hcp palladium by GFN1-xTB (tight binding) (remark: without LO-TO splitting) -> highest zone-center phonon frequency 183 cm-1
hexagonal magnesium rhodium silicide (MgRh6Si4) in P-6m2 by PET-MAD-S 1.6 (machine-learned potential) (remark: without LO-TO splitting) -> highest zone-center phonon frequency 424 cm-1
trigonal sodium lithium tantalum sulfide (NaLiTa2S4) in P-3m1, under biaxial strain of -1% in the (0001) plane by GGA-PBEsol (remark: without LO-TO splitting) -> highest zone-center phonon frequency 440 cm-1
BaLa2TiN4 in Cmcm by r²SCAN (remark: has imaginary modes; without LO-TO splitting) -> highest zone-center phonon frequency 764 cm-1
tetragonal silver ruthenium fluoride (Ag2RuF6) in P4_2/mnm by r²SCAN (remark: has imaginary modes; without LO-TO splitting) -> highest zone-center phonon frequency 579 cm-1
monoclinic SiTeO4 in P2_1/m by r2SCAN+D4 (remark: without LO-TO splitting) -> highest zone-center phonon frequency 1044 cm-1
orthorhombic Ga2BaSe2Te2 in Cccm by r²SCAN (remark: without LO-TO splitting) -> highest zone-center phonon frequency 263 cm-1
rhombohedral B7N6Sb in R3m by GGA-PBEsol (remark: without LO-TO splitting) -> highest zone-center phonon frequency 1228 cm-1
BiTeS2O in P4/nmm by GGA-PBEsol (remark: without LO-TO splitting) -> highest zone-center phonon frequency 455 cm-1
Nb6Pd3Au in Amm2 by GGA-PBEsol (remark: without LO-TO splitting) -> highest zone-center phonon frequency 236 cm-1
NaGaSnO4 in I-4 by MACE-MPA-0 (machine-learned potential) (remark: without LO-TO splitting) -> highest zone-center phonon frequency 698 cm-1
Ba2LuPO6 in Fm-3m, -0.8% biaxial strain in the (001) plane by r²SCAN (remark: without LO-TO splitting) -> highest zone-center phonon frequency 767 cm-1
CsCl-type IrY by r²SCAN (remark: without LO-TO splitting) -> highest zone-center phonon frequency 148 cm-1
hexagonal HfIrSn intermetallic in P-62m by r²SCAN (remark: has imaginary modes; without LO-TO splitting) -> highest zone-center phonon frequency 208 cm-1
trigonal SnNbS2Se2 in P-3m1, under biaxial strain of -1.2% in the (0001) plane by r2SCAN+D3(BJ) (remark: without LO-TO splitting) -> highest zone-center phonon frequency 376 cm-1
orthorhombic nickel germanide by r²SCAN (remark: without LO-TO splitting) -> highest zone-center phonon frequency 279 cm-1
tetragonal MgTaCo2 intermetallic in P4/mmm, under biaxial strain of +0.8% in the (001) plane by PET-OMat-S (machine-learned potential) (remark: without LO-TO splitting) -> highest zone-center phonon frequency 297 cm-1
CdHgZn2Se4 in P3m1, at 2 GPa by GGA-PBEsol (remark: without LO-TO splitting) -> highest zone-center phonon frequency 235 cm-1
tetragonal TiZrCu2 intermetallic in P4mm by r²SCAN (remark: without LO-TO splitting) -> highest zone-center phonon frequency 272 cm-1
Li2Sn(OH)6 in P21/c by r²SCAN (remark: without LO-TO splitting) -> highest zone-center phonon frequency 3627 cm-1
tetragonal calcium magnesium zinc oxide (CaMg6ZnO8) in P4/mmm by r²SCAN (remark: without LO-TO splitting) -> highest zone-center phonon frequency 639 cm-1
tetragonal Ti2Bi intermetallic in I4/mmm, under biaxial strain of +3% in the (100) plane by PET-OMat-S (machine-learned potential) (remark: without LO-TO splitting) -> highest zone-center phonon frequency 259 cm-1
rhombohedral scandium tantalum phosphide (ScTaP2) in R-3m by MACE-MPA-0 (machine-learned potential) (remark: without LO-TO splitting) -> highest zone-center phonon frequency 340 cm-1
cubic francium yttrium indium iodide (Fr2YInI6) in Fm-3m by PET-MAD-S 1.6 (machine-learned potential) (remark: without LO-TO splitting) -> highest zone-center phonon frequency 149 cm-1